First-principles data

Formula & Space group & Theory & Mean distance from In to its 4 nearest neighbours [Å] \\
\hline
Ga2In3BAsSb5 & Pmm2 & r2SCAN & 2.768 \\